crystal  space group  method  result
Nb3Ru  Immm, no. 71  DFT-LDA  volume of the conventional unit cell 130.2 Å³; number of formula units Z 2
CaZn2  Imma, no. 74  RPBE  volume of the conventional unit cell (12 atoms) 268.9 Å³
Zr2GeSiO8  Pm, no. 6  rigid-ion Morse (force field)  volume of the conventional unit cell (12 atoms) 129.9 Å³
SrTa2Ir2  I4/mmm, no. 139  r2SCAN meta-GGA  volume of the conventional unit cell (10 atoms) 213.0 Å³
CuClI  P-1, no. 2  DFT (PBEsol)  volume of the conventional unit cell (Z = 2) 153.8 Å³; volume per atom 25.63 Å³
In5Al2P4As3  R3m, no. 160  HISS  volume of the conventional unit cell (hexagonal axes) 1042 Å³; number of formula units Z 3
Hf2Mn3Fe  R-3m, no. 166  DFT (PBEsol)  volume of the conventional unit cell (hexagonal axes, 18 atoms) 245.6 Å³
P2Se3  P-3m1, no. 164  MACE-MPA-0+D3(BJ) (machine-learned potential)  volume of the conventional unit cell (Z = 1) 105.0 Å³
Sc2ZrCo3  P4/mmm, no. 123  r2SCAN meta-GGA  volume of the conventional unit cell 95.35 Å³; number of atoms in the cell 6; volume per atom 15.89 Å³
SrIn2P2  P63/mmc, no. 194  DFT (PBEsol)  volume of the conventional unit cell 257.3 Å³; number of atoms in the cell 10
TaTeS  R3m, no. 160  rev-vdW-DF2  volume of the conventional unit cell (hexagonal axes) 205.6 Å³; number of formula units Z 3; volume per atom 22.84 Å³
NiIr3Ga4  I4/mmm  r2SCAN meta-GGA  volume of the conventional unit cell (Z = 2) 217.1 Å³
ZrTiCN  R3m, no. 160  r2SCAN meta-GGA  volume of the conventional unit cell (hexagonal axes) 134.5 Å³; number of formula units Z 3; volume per atom 11.21 Å³
Li3Cu  Fm-3m  r2SCAN meta-GGA  volume of the conventional unit cell 241.6 Å³; number of atoms in the cell 16
Ca6GaGeN2  Fm-3m, no. 225  DFT (PBEsol)  volume of the conventional unit cell (Z = 4) 874.8 Å³; volume per atom 21.87 Å³
Sr2CaPt3Si6  C2/m  HSE06 hybrid DFT  volume of the conventional unit cell 483.5 Å³; number of atoms in the cell 24; volume per atom 20.14 Å³